LDA run on Nd10OSe14 (I41/acd) finished: unit cell volume = 4804 Å³, number of atoms in the cell = 200
HSE06 run on CsRbNiO2 (Cmcm) finished: unit cell volume = 502.9 Å³, number of atoms in the cell = 20
r²SCAN run on Ba2CaF6 (Immm) finished: unit cell volume (18 atoms) = 315.9 Å³
PET-OMat-S (machine-learned potential) run on TaMnIr2 (I-4m2) (remark: not the ground state) finished: unit cell volume = 119.0 Å³, number of atoms in the cell = 8
SevenNet-0 (machine-learned potential) run on Au3CdNiSe4 (P-43m) finished: unit cell volume = 232.9 Å³, number of atoms in the cell = 9
rigid-ion Morse (force field) run on CoNiO2 (R-3m) finished: unit cell volume (hexagonal axes) = 112.4 Å³, number of atoms in the cell = 12
PBE run on IrNi2Au (Pmmm) finished: unit cell volume (Z = 1) = 54.50 Å³, volume per atom = 13.62 Å³
r²SCAN run on SmAuSb2 (P4/nmm) finished: unit cell volume = 199.5 Å³, number of formula units Z = 2
HSE06 run on InAl2GaAs2Sb2 (Pm) finished: unit cell volume = 218.0 Å³, number of formula units Z = 1
LDA run on TaVC2 (P-6m2) finished: unit cell volume (Z = 1) = 46.30 Å³, volume per atom = 11.57 Å³
rVV10 run on calcite-type GaBO3 finished: unit cell volume (hexagonal axes, Z = 6) = 269.7 Å³, volume per atom = 8.990 Å³
r²SCAN run on Mn3Ni2Pt3 (Immm) finished: unit cell volume = 217.9 Å³, number of formula units Z = 2